Simulation summary

[SevenNet-0 (machine-learned potential)] intermetallic HfTa3 (space group P4/mmm): ΔH_mix from the Im-3m end members Ta and Hf = 73.72 meV per atom